Computed values

Compound & Symmetry & Case & Method & Result \\
\hline
MoTaCr2C4 & #25 & uniaxially strained by +1.5% along [010] & r²SCAN & lattice constant a 2.852 Å; lattice constant b 5.529 Å; lattice constant c 4.945 Å; density 9.136 g/cm³; mean distance to the nearest neighbour 2.098 Å; shortest distance from Ta to its first shell of neighbours 2.226 Å \\
PtTe2 & #186 & two-dimensional (2D) nanosheet, thickness of 3 layers & rVV10 & cleavage energy 0.57 J/m² \\
F-43m CdS(110) deposited on Pnma LaScO3(001) & - & - & r2SCAN+rVV10 & work of separation 1.22 J/m²; shortest distance across 2.28 Å; interface dipole 0.88 eV \\
Ru7Lu4Ge6 & #229 & - & r²SCAN & theoretical band gap 0.00 eV \\